Computed values

DFT (r2SCAN) gives the (001) surface of Mn2ZnAl3 (Pmma) a surface energy of 1.3 J/m².

DFT (r2SCAN) gives Li4HfIrO6 (C2) a formation energy of -2.2 eV per atom.

DFT (r2SCAN) predicts that Mg6AgIn2 (C2/m) has a states at the Fermi level of 0.35 per eV per atom.

the study of adsorption in HSE06 (starting from r2SCAN's structures) gives the (11-20) surface of SrZn7O8 (P3m1) an adsorption energy of H by HSE06 of 0.47 eV.

r2SCAN+U with the gap of HSE06, with independent particles predicts that Mn3WO6 (R-3) has a film's extinction coefficient k at 365 nm of 0.72 and a film's refractive index n at 365 nm of 2.67.

r2SCAN+rVV10 predicts that LiPmTe2 (R-3m) (remark: 4f levels left out) has a calculated band gap of 1.0 eV.

DFT (r2SCAN) predicts that YF3 (Pm-3m) has an electron density of states mass of 0.67 m_e, an effective density of conduction states at 300 K of 1.4e+19 per cm³, a distance to the next conduction band of 0.74 eV, a hole mass of 5.0 m_e, a hole density of states mass of 19 m_e and an effective density of valence states at 300 K of 2.2e+21 per cm³.

DFT (r2SCAN) gives RbAgMoO4 (P21/m) a field gradient Vzz (Mo) of 2.15 ×10²¹ V/m², a field gradient's asymmetry (Mo) of 0.98, a quadrupole coupling size (Mo) of 1.15 MHz and a highest NQR line (Mo) of 0.304 MHz.

r2SCAN+U predicts that Ni(SO4)2 (R3) has a mean Bader charge (Ni) of 1.53 e, a mean Bader charge (S) of 4.11 e and a mean Bader charge (O) of -1.22 e.

DFT (r2SCAN) gives La2WO6 (P21/c) an electrons per atom (filled shells, La 5d) of 1.1, a band centre from the valence band top (filled shells, La 5d) of -2.53 eV, an electrons per atom (filled shells, La 4f) of 0.2, a band centre from the valence band top (filled shells, La 4f) of -1.51 eV, an electrons per atom (filled shells, W 5d) of 3.0 and a band centre from the valence band top (filled shells, W 5d) of -3.97 eV.

r2SCAN+rVV10 with HSE06 band edges predicts that I_{Se} in BaAsSe3 (P21/c) (at (0.36, 0.5, 0.27) on a 4e lattice site) has a zero phonon line (hole capture at charge 0) of 1.27 eV, a relaxation energy (hole capture at charge 0) of 0.46 eV, a mean phonon energy (hole capture at charge 0) of 13 meV, a lower bound on the Huang Rhys factor (hole capture at charge 0) of 35.7, a classical barrier to nonradiative capture (hole capture at charge 0) of 0.36 eV and an emission peak if radiative (hole capture at charge 0) of 0.81 eV.

r2SCAN+rVV10 gives GeS2 (Ibam) (temp. 300 K) a frequency below which heat is carried in 100 nm grains (50%) of 102 cm-1 and a frequency below which heat is carried in 100 nm grains (90%) of 236 cm-1.

DFT-PBEsol predicts that P substituting for Bi in SrPd2Bi (R-3m) (1 in 8) (remark: doubtful) has a density of states within about 0.4 eV of the Fermi level of 0.464 states/eV per atom.

DFT (r2SCAN) predicts that the (10-10) surface of BaFe2Al9 (P6/mmm) (ending in half a plane of BaAl over 2 Al) has a moment within spheres of topmost atoms (Fe) of 1.66 μB.

r2SCAN with HSE06 band edges predicts that Ag_{Sc} in delafossite AgScO2 (R-3m) has a transition level above valence band (0/-1) of 1.32 eV and a transition level below conduction band (0/-1) of 2.19 eV.

DFT (r2SCAN) predicts that Ti3Fe5RuSi2Ge (Cm) has a hole mass (harmonic mean over directions) of 0.399 m_e, a shear modulus (Hill average) of 155.5 GPa, a Young's modulus (Hill average) of 385.2 GPa, an energy of mixing from Ti3Fe5RuSi3 and Ti3Fe5RuGe3 in the Imm2 structure of 0.156 meV/atom, a Poisson's ratio (Hill average) of 0.238 and a longitudinal speed of sound in a polycrystal of 7.691 km/s.

r2SCAN with HSE06 band edges predicts that H_{i} in Ba3MgTa2O9 (P-3m1) (optimal growth conditions for forming the defect) has a formation energy with Fermi level at valence band top (charge +1) of -1.59 eV and a formation energy with Fermi level at valence band top (charge -1) of 6.77 eV.

r2SCAN+rVV10 with HSE06 band edges gives N_{O} in alphaII-VO(PO4) (2c site at fractional coordinates (0.25, 0.25, 0.75), growth optimized for forming this defect) a formation energy with Fermi level at valence band top (charge +2) of 1.79 eV, a formation energy with Fermi level at valence band top (charge 0) of 4.26 eV and a formation energy with Fermi level at valence band top (charge -1) of 5.47 eV.

DFT (LDA) predicts that WTi2Pt (P4/mmm) has an elastic Debye temperature of 354.6 K.

r2SCAN+rVV10 with HSE06 band edges gives the Sr2Si(100)/ThSiO4(110) interface a valence offset (film less substrate) of 5.19 eV and a conduction offset (film less substrate) of -0.82 eV.

DFT (r2SCAN) predicts that CaLaPd6 (P-6m2) has a unscreened plasma energy of free electrons of 3.62 eV, a least unscreened plasma energy over polarisations of 3.51 eV, a lowest plasmon of 9.82 eV, a sunlight absorbed by an opaque piece of 49 %, a daylight through a 10 nm film of 28 % and a width of hyperbolic range of 0.00 eV.

r2SCAN with spin–orbit coupling predicts that ordered MgSn0.5Si0.5As2 (I-4) has a undoped Seebeck coefficient (900 K) of -307 μV/K.

DFT (r2SCAN) predicts that Hf2AlC (R-3m) has a mean interband ε2 from 800 to 2500 nm of 22.

DFT (r2SCAN) gives NbPdBi (I4/mmm) an electrons per atom (filled shells, Bi 6p) of 3.3 and a band centre from the Fermi level (filled shells, Bi 6p) of -3.32 eV.